Calculated properties

compound  symmetry  case  functional  remark  result
UHIBr  R3m, No. 160  -  r²SCAN+rVV10  -  enthalpy of formation -1.2 eV per atom
Au2Rb5CsBr4  C2/m, No. 12  -  MACE-MPA-0 (machine-learned potential)  -  enthalpy of formation -1.4 eV per atom
InCuBi2O6  P-1, No. 2  -  HSE06+D3  -  enthalpy of formation -1.1 eV per atom
TaGa3Sr3Si2O14  P321, No. 150  at 600 K  r²SCAN  -  κ_L along a in a single 100 nm grain 1.1 W m⁻¹ K⁻¹; lattice thermal conductivity κ_L of an individual 100 nm crystallite along the b axis 1.1 W m⁻¹ K⁻¹; intragrain lattice thermal conductivity along c for a grain size of 100 nm 1.4 W m⁻¹ K⁻¹
MnBa2O3  C2/c, No. 15  -  r²SCAN+U  -  P_s 0.0 μC cm⁻²
NbS4  C2/c, No. 15  H_i center, in the growth that favours it most  r²SCAN+rVV10 with HSE06 band edges  -  E_form at the VBM (q = +1) 1.48 eV; E_form at the VBM (q = 0) 1.38 eV; E_form at the VBM (q = -1) 1.62 eV
Ra2UO10P2  C2/m, No. 12  -  r²SCAN  -  hole band mass in a direction inclined at 9° to [100] 6.7 m_e; effective hole mass parallel to b 8.6 m_e; hole mass 9° off the ab-plane normal 9.9 m_e
Ba2SrIn2O6  I4/mmm  -  r²SCAN  -  Sr quadrupolar coupling magnitude 24.2 MHz; highest ν_NQR(Sr) 4.03 MHz; principal component of the electric field gradient at the indium site 6.50 ×10²¹ V/m²; asymmetry parameter of the electric field gradient at In 0.00; In quadrupolar coupling magnitude 121 MHz; highest ν_NQR(In) 20.2 MHz
a-Si33.33O66.67  -  Au_Si center, mean over sites  HSE06  this method failed its lab check; a learned potential made the glass; HSE06 spreads holes too much in silica; only 3 of 6 sites gave a value  effective Hubbard correlation energy U of the defect in the -1 charge state 3.73 eV
PaI2Br2  Cmmm, No. 65  -  r²SCAN+rVV10  -  net magnetic moment μ 0.2 μ_B/atom
lanthanum monotelluride (100)/aluminum nitride (10-10)  -  -  r²SCAN+rVV10  this method failed a lab check: work of separation  work of separation 1.17 J/m2
MgSnP2  I-42d  at 600 K  r²SCAN  -  median free path ℓ of the phonons that carry heat 110 nm; median heat-carrier speed 2.6 km/s; median relaxation time of heat-carrying phonons 37 ps
Pd6AgTbO8  Pm-3, No. 200  -  HSE06  4f levels left out  theoretical direct gap E_g^dir 0.50 eV
ZrBa4N4  P-1, No. 2  -  r²SCAN  -  nearest-neighbour Zr–N distance 2.08 angstrom; nearest-neighbour Ba–N distance 2.64 angstrom
CoNi2Rh  Ama2  -  r²SCAN  -  elastic tensor component C11 404 GPa; elastic tensor component C12 149 GPa; elastic tensor component C13 148 GPa; elastic tensor component C22 355 GPa; elastic tensor component C23 185 GPa; elastic tensor component C33 335 GPa
Na3La9O3(BO3)8  P-62m  at 300 K  r²SCAN  -  phonon frequency below which 50% of the heat is carried for a grain size of 100 nm 55 cm-1; phonon frequency below which 90% of the heat is carried for a grain size of 100 nm 212 cm-1
L12 Rh3V  -  -  r²SCAN  -  enthalpy of formation -0.4 eV per atom
CoLaC2  Cc, No. 9  p-type carriers  HSE06 + spin-orbit coupling  -  peak thermoelectric power factor per relaxation time at room temperature 16 ×10¹⁰ W/(m K² s); peak thermoelectric power factor per relaxation time at 600 K 29 ×10¹⁰ W/(m K² s); peak thermoelectric power factor per relaxation time at 900 K 38 ×10¹⁰ W/(m K² s)
Co6Zn4MgO16  Cm, No. 8  -  r²SCAN+U  -  ⟨q_Bader⟩(Mg) 1.73 e; ⟨q_Bader⟩(Zn) 1.38 e; ⟨q_Bader⟩(Co) 1.60 e; ⟨q_Bader⟩(O) -1.05 e
YbGeF7  P21, No. 4  -  r²SCAN  -  principal component of the electric field gradient at the germanium site -2.11 ×10²¹ V/m²; asymmetry parameter of the electric field gradient at Ge 0.77; Ge quadrupolar coupling magnitude 10.0 MHz; highest ν_NQR(Ge) 1.59 MHz
MgRbSb  P4/nmm, No. 129  (100)-oriented surface, 12.1 Å film  PBEsol  -  surface energy γ 0.5 J/m2
rock-salt SrO  -  Va_O center  r²SCAN with HSE06 band edges  further charges may be stable  number of unpaired electrons in the +2 charge state 0.00; number of unpaired electrons in the +1 charge state 1; number of unpaired electrons in the 0 charge state 0.00
AlInN2  I-42d, No. 122  at 300 K  r²SCAN  -  κ_L along a in a single 100 nm grain 16 W m⁻¹ K⁻¹; lattice thermal conductivity κ_L of an individual 100 nm crystallite along the b axis 16 W m⁻¹ K⁻¹; intragrain lattice thermal conductivity along c for a grain size of 100 nm 14 W m⁻¹ K⁻¹
La3SiTe2  Immm  -  r²SCAN+rVV10  -  reflectance at a wavelength of 450 nm 32 %; reflectance at a wavelength of 550 nm 32 %; reflectance at a wavelength of 633 nm 29 %; reflectance at a wavelength of 650 nm 30 %